compound  space group  system  functional  remark  result  expt.
ordered LaIn0.5Ga0.5O3  P21/c, monoclinic  300 K  r²SCAN  -  grain-interior phonon thermal conductivity parallel to a at 100 nm grain size 3.1 W/(m·K); lattice thermal conductivity along the b axis within a single 100 nm grain 2.7 W/(m·K); lattice contribution to the thermal conductivity along c within one grain of size 100 nm 3.1 W/(m·K)  -
TiRh4Zn3  P4/mmm  -  r²SCAN  -  V_zz at the Ti nucleus -0.18 ×10²¹ V/m²; Ti-site field-gradient asymmetry parameter 0.00; magnitude of the Ti quadrupole coupling constant 1.05 MHz; highest nuclear quadrupole resonance frequency of titanium 0.224 MHz; V_zz at the Rh nucleus -2.91 ×10²¹ V/m²; Rh-site field-gradient asymmetry parameter 0.89  -
ZrB12  Fm-3m, cubic  -  anisotropic Eliashberg theory in PBEsol  -  T_c obtained by solving the anisotropic Eliashberg equations 3.0 K  superconducting temperature = 6 K (UB12 type, single crystal)
SbS  P-3m1  -  r2SCAN+rVV10  -  compression modulus 34 GPa  -
ordered Mg0.75Hg0.25Te  P-43m, cubic  -  r²SCAN  -  r2SCAN Boltzmann-transport lattice thermal conductivity κ_l along the best-conducting direction at 300 K 2.50 W/(m·K); lattice thermal conductivity enhancement on isotopic purification at 300 K (r2SCAN) 2.1 %  -
rock-salt TiC  Fm-3m  dilute Mo solute  r²SCAN  it replaces Ti  dissolution energy at saturation 0.00 eV; volume change -0.3 Å³ per solute atom  -
Ca2Au3Sn  Pmm2  -  r²SCAN  -  imaginary part of the interband dielectric function at 3 eV 9.0; imaginary part of the interband dielectric function at 5 eV 6.1  -
WTa5As2  Immm, orthorhombic  -  r²SCAN  -  reflectivity for light of wavelength 450 nm 49 %; reflectivity for light of wavelength 550 nm 53 %; reflectivity for light of wavelength 633 nm 56 %; reflectivity for light of wavelength 650 nm 57 %  -
CoZnLa2O6  R-3, rhombohedral  -  r2SCAN+U  -  electron DOS effective mass 2.9 m_e; conduction-band effective DOS at 300 K 1.2e+20 cm⁻³; energy of the next same-spin conduction band above the lowest conduction band 0.28 eV; effective mass of holes 1.5 m_e; hole DOS mass m_dh 7.5 m_e; effective DOS N_v (T = 300 K) 5.2e+20 cm⁻³  -
film of Au(111) on La2Hf2O7(110)  -  -  r2SCAN+rVV10  this method failed a lab check: work of separation  W_sep 0.626 J/m^2  -
Hf2Si  I4/mcm  As substituting for Si, 1 in 8  HSE  -  mean density of states in a window of roughly ±0.4 eV centred on E_F 0.290 states/eV per atom  -
ordered Mg0.75Cd1.25Si  P-43m, cubic  -  PET-OMAD-S (machine-learned potential)  -  Hill-averaged shear modulus G_H 25.77 GPa; polycrystalline Young's modulus (Hill) 67.80 GPa; highest Γ-point phonon frequency of the simulation cell 282.5 cm-1; enthalpy of mixing ΔH_mix from the Fm-3m end members Mg2Si and Cd2Si -24.20 meV atom⁻¹; ν_VRH 0.315; longitudinal wave speed c_L in a polycrystal 4.413 km/s  -